{"formula": "rhombohedral Ca₂La₃Sb₃O₁₄", "sg": "No. 166", "xc": "r2SCAN", "conduction-band effective mass parallel to the ab plane [m_0]": 0.42, "c-axis electron effective mass [m_0]": 0.53}
{"formula": "MgHgZn2S4", "sg": "I-4", "xc": "r2SCAN", "V/N [Å³ per atom]": 22}
{"formula": "orthorhombic Rb₅AmO₄", "sg": "No. 59", "xc": "r2SCAN+rVV10", "V/N [Å³ per atom]": 25}
{"formula": "HfO2", "sg": "P42/nmc", "case": "+3% biaxial strain in the (110) plane", "xc": "B1WC", "computed min. direct gap [eV]": 6.009, "measured": "unstrained HfO2 (phase not stated): smallest direct gap 5.9 eV"}
{"formula": "rhombohedral Sc₂HfFe₉", "sg": "No. 166", "xc": "r2SCAN", "Hf NQCC (absolute value) [MHz]": 1557, "highest ν_NQR(Hf) [MHz]": 334}
{"formula": "Rh3Cu2Ag2", "sg": "Cmcm", "xc": "r2SCAN", "net spin moment [μB/atom]": 0.1}
{"formula": "Hf3ZrMn2", "sg": "P4/mmm", "xc": "r2SCAN", "C_abs/V of a small sphere in water (400–700 nm) [μm²/μm³]": 17, "C_abs/V of a small sphere in water (700–1350 nm) [μm²/μm³]": 4.5}
{"formula": "monoclinic KVPS₅", "sg": "No. 12", "xc": "r2SCAN+rVV10", "electric field gradient (EFG) Vzz at potassium nuclei [×10²¹ V/m²]": -1.39, "ηQ(K)": 0.50, "K NQCC (absolute value) [MHz]": 2.02, "highest ν_NQR(K) [MHz]": 1.05, "electric field gradient (EFG) Vzz at vanadium nuclei [×10²¹ V/m²]": -4.99, "ηQ(V)": 0.01}
{"formula": "monoclinic Co₇(TeO₃)₄Br₆", "sg": "No. 15", "xc": "r2SCAN+U", "stiffness coefficient c46 [GPa]": -7.2}
{"formula": "tetragonal CrRu₅Ga₄", "sg": "No. 123", "xc": "r2SCAN", "bulk elastic modulus [GPa]": 227}
{"formula": "InGa2As3", "sg": "Cc", "case": "As on In's site", "xc": "r2SCAN+rVV10 with HSE06 band edges", "zero-phonon energy for hole capture at a centre of charge 0 [eV]": 0.66, "lattice relaxation energy for hole capture by the 0 charge state [eV]": 0.12, "average vibrational quantum for hole capture by a center of charge 0 [meV]": 22, "lower bound on the electron–phonon coupling strength (Huang–Rhys S) for hole capture at defect charge 0": 5.6, "classical nonradiative hole-trapping barrier (defect charge 0 before capture) [eV]": 0.58, "luminescence peak if a centre of charge 0 captures a hole radiatively [eV]": 0.54}
{"formula": "Ni substituting for Pt at the PtSi(110)/Si(111) interface", "case": "1.3×10¹⁴ atoms/cm²", "xc": "r2SCAN", "remark": "an idealized interface; this method failed its lab check", "Schottky barrier height for electrons, φBn [eV]": 0.40, "barrier height for hole injection from the contact [eV]": 0.37}